r2SCAN run on Zr3Pd5 (P4/mmm) finished: energy above hull = 11 meV/atom, cohesive energy = 5.46 eV/atom, states at Fermi level = 0.46 per eV per atom, unenhanced Sommerfeld coefficient = 8.72 mJ/(mol K²), density = 9.53 g/cm³
r2SCAN run on Hf2VFe5B2 (No. 127) finished: energy above hull = 182 meV/atom, cohesive energy = 5.59 eV/atom, states at Fermi level = 0.36 per eV per atom, unenhanced Sommerfeld coefficient = 8.6 mJ/(mol K²), density = 10.55 g/cm³, formation energy with spin-orbit coupling = -0.283 eV/atom
r2SCAN run on NbCuZnAl (No. 47) finished: energy above hull = 81 meV/atom, cohesive energy = 4.09 eV/atom, states at Fermi level = 0.40 per eV per atom, unenhanced Sommerfeld coefficient = 3.76 mJ/(mol K²), density = 7.08 g/cm³
r2SCAN run on Sc2TaRh5B2 (No. 127) finished: energy above hull = 21 meV/atom, cohesive energy = 6.41 eV/atom, states at Fermi level = 0.31 per eV per atom, unenhanced Sommerfeld coefficient = 7.3 mJ/(mol K²), density = 9.78 g/cm³, formation energy with spin-orbit coupling = -0.846 eV/atom
r2SCAN run on VFe3Pt4 (No. 51) finished: energy above hull = 27 meV/atom, cohesive energy = 5.60 eV/atom, states at Fermi level = 0.59 per eV per atom, unenhanced Sommerfeld coefficient = 11.12 mJ/(mol K²), density = 14.8 g/cm³, formation energy with spin-orbit coupling = -0.411 eV/atom
r2SCAN run on YRhAu2 (I-4m2) finished: energy above hull = 45 meV/atom, cohesive energy = 4.76 eV/atom, states at Fermi level = 0.36 per eV per atom, unenhanced Sommerfeld coefficient = 3.40 mJ/(mol K²), density = 13.26 g/cm³, formation energy with spin-orbit coupling = -0.671 eV/atom
r2SCAN run on Ti6Ni7Ga16 (No. 225) finished: energy above hull = 36 meV/atom, cohesive energy = 4.11 eV/atom, states at Fermi level = 0.30 per eV per atom, unenhanced Sommerfeld coefficient = 20.9 mJ/(mol K²), density = 7.41 g/cm³
r2SCAN run on Sr2CaAu4Al3 (P-4m2) finished: energy above hull = 71 meV/atom, cohesive energy = 3.68 eV/atom, states at Fermi level = 0.51 per eV per atom, unenhanced Sommerfeld coefficient = 12.1 mJ/(mol K²), density = 7.75 g/cm³, formation energy with spin-orbit coupling = -0.691 eV/atom
r2SCAN+rVV10 run on Ba3La3ScSe8 (No. 166) finished: energy above hull = 65 meV/atom, cohesive energy = 5.25 eV/atom, states at Fermi level = 0.35 per eV per atom, unenhanced Sommerfeld coefficient = 12.3 mJ/(mol K²), density = 5.15 g/cm³
r2SCAN run on Sr2Ga2Al (No. 12) finished: energy above hull = 26 meV/atom, cohesive energy = 3.03 eV/atom, states at Fermi level = 0.47 per eV per atom, unenhanced Sommerfeld coefficient = 5.60 mJ/(mol K²), density = 4.23 g/cm³
r2SCAN run on Sr2Au4In3Al (P-4m2) finished: energy above hull = 53 meV/atom, cohesive energy = 3.42 eV/atom, states at Fermi level = 0.42 per eV per atom, unenhanced Sommerfeld coefficient = 10.0 mJ/(mol K²), density = 9.17 g/cm³, formation energy with spin-orbit coupling = -0.623 eV/atom
r2SCAN run on Hf3Ni2PtZn3 (No. 189) finished: energy above hull = 33 meV/atom, cohesive energy = 4.84 eV/atom, states at Fermi level = 0.57 per eV per atom, unenhanced Sommerfeld coefficient = 12.06 mJ/(mol K²), density = 12.24 g/cm³, formation energy with spin-orbit coupling = -0.562 eV/atom
r2SCAN run on Y2GaSi2 (No. 12) finished: energy above hull = 47 meV/atom, cohesive energy = 4.84 eV/atom, states at Fermi level = 0.37 per eV per atom, unenhanced Sommerfeld coefficient = 4.40 mJ/(mol K²), density = 4.89 g/cm³
r2SCAN run on Ti5Co4Al (No. 123) finished: energy above hull = 28 meV/atom, cohesive energy = 4.99 eV/atom, states at Fermi level = 0.49 per eV per atom, unenhanced Sommerfeld coefficient = 11.6 mJ/(mol K²), density = 6.00 g/cm³
r2SCAN+rVV10 run on SnAs2 (Pa-3) finished: energy above hull = 23 meV/atom, cohesive energy = 3.24 eV/atom, states at Fermi level = 0.28 per eV per atom, unenhanced Sommerfeld coefficient = 2.01 mJ/(mol K²), density = 6.23 g/cm³, formation energy with spin-orbit coupling = -0.045 eV/atom
r2SCAN run on Ba2In4GaSn3 (No. 115) finished: energy above hull = 36 meV/atom, cohesive energy = 3.07 eV/atom, states at Fermi level = 0.27 per eV per atom, unenhanced Sommerfeld coefficient = 6.3 mJ/(mol K²), density = 6.30 g/cm³, formation energy with spin-orbit coupling = -0.443 eV/atom
r2SCAN run on Sr3Rh2Zn (R-3c) finished: energy above hull = 42 meV/atom, cohesive energy = 3.25 eV/atom, states at Fermi level = 0.33 per eV per atom, unenhanced Sommerfeld coefficient = 4.62 mJ/(mol K²), density = 5.34 g/cm³
r2SCAN run on BaYZn2 (P4/mmm) finished: energy above hull = 86 meV/atom, cohesive energy = 2.53 eV/atom, states at Fermi level = 0.69 per eV per atom, unenhanced Sommerfeld coefficient = 6.52 mJ/(mol K²), density = 5.41 g/cm³
r2SCAN run on Zr5Ni2Pt (No. 140) finished: energy above hull = 44 meV/atom, cohesive energy = 5.93 eV/atom, states at Fermi level = 1.09 per eV per atom, unenhanced Sommerfeld coefficient = 20.64 mJ/(mol K²), density = 8.51 g/cm³, formation energy with spin-orbit coupling = -0.504 eV/atom
r2SCAN run on Mg2Zn2Al3 (No. 12) finished: energy above hull = 65 meV/atom, cohesive energy = 2.46 eV/atom, states at Fermi level = 0.33 per eV per atom, unenhanced Sommerfeld coefficient = 5.39 mJ/(mol K²), density = 3.49 g/cm³
r2SCAN run on AgSb2As (No. 99) finished: energy above hull = 129 meV/atom, cohesive energy = 2.58 eV/atom, states at Fermi level = 0.35 per eV per atom, unenhanced Sommerfeld coefficient = 3.36 mJ/(mol K²), density = 7.28 g/cm³, formation energy with spin-orbit coupling = 0.127 eV/atom
r2SCAN run on Nb5VRu2 (I4/mmm) finished: energy above hull = 21 meV/atom, cohesive energy = 6.42 eV/atom, states at Fermi level = 0.53 per eV per atom, unenhanced Sommerfeld coefficient = 9.92 mJ/(mol K²), density = 9.21 g/cm³
r2SCAN run on ThSc2 (No. 166) finished: energy above hull = 31 meV/atom, cohesive energy = 4.63 eV/atom, states at Fermi level = 1.34 per eV per atom, unenhanced Sommerfeld coefficient = 9.48 mJ/(mol K²), density = 6.58 g/cm³, formation energy with spin-orbit coupling = 0.030 eV/atom
r2SCAN run on YCo4Ge (Cmmm) finished: energy above hull = 95 meV/atom, cohesive energy = 4.72 eV/atom, states at Fermi level = 0.56 per eV per atom, unenhanced Sommerfeld coefficient = 7.86 mJ/(mol K²), density = 7.60 g/cm³
r2SCAN run on La3Pd2Pt2Ge4 (No. 71) finished: energy above hull = 57 meV/atom, cohesive energy = 5.27 eV/atom, states at Fermi level = 0.61 per eV per atom, unenhanced Sommerfeld coefficient = 15.7 mJ/(mol K²), density = 9.24 g/cm³, formation energy with spin-orbit coupling = -0.999 eV/atom
r2SCAN run on Sc2NiAu3 (No. 99) finished: energy above hull = 75 meV/atom, cohesive energy = 4.53 eV/atom, states at Fermi level = 0.48 per eV per atom, unenhanced Sommerfeld coefficient = 6.78 mJ/(mol K²), density = 11.86 g/cm³, formation energy with spin-orbit coupling = -0.720 eV/atom
r2SCAN+U run on SrLaNiO4 (No. 107) finished: energy above hull = 6 meV/atom, states at Fermi level = 0.12 per eV per atom, unenhanced Sommerfeld coefficient = 2.03 mJ/(mol K²), density = 6.37 g/cm³
r2SCAN run on Ca3In2Si4 (No. 12) finished: energy above hull = 143 meV/atom, cohesive energy = 3.64 eV/atom, states at Fermi level = 0.18 per eV per atom, unenhanced Sommerfeld coefficient = 3.87 mJ/(mol K²), density = 3.65 g/cm³
r2SCAN run on Sc4CoRu3 (I4/mmm) finished: energy above hull = 8 meV/atom, cohesive energy = 5.47 eV/atom, states at Fermi level = 0.65 per eV per atom, unenhanced Sommerfeld coefficient = 12.32 mJ/(mol K²), density = 6.95 g/cm³
r2SCAN run on HfZrNiP (No. 11) finished: energy above hull = 29 meV/atom, cohesive energy = 6.07 eV/atom, states at Fermi level = 0.64 per eV per atom, unenhanced Sommerfeld coefficient = 6.04 mJ/(mol K²), density = 9.11 g/cm³, formation energy with spin-orbit coupling = -1.046 eV/atom
r2SCAN run on CeLu3Ru3 (No. 160) finished: energy above hull = 0.0 meV/atom, cohesive energy = 5.62 eV/atom, states at Fermi level = 0.45 per eV per atom, unenhanced Sommerfeld coefficient = 7.49 mJ/(mol K²), density = 11.1 g/cm³
r2SCAN run on La2Rh2Si (C2/c) finished: energy above hull = 52 meV/atom, cohesive energy = 5.59 eV/atom, states at Fermi level = 0.65 per eV per atom, unenhanced Sommerfeld coefficient = 7.65 mJ/(mol K²), density = 7.89 g/cm³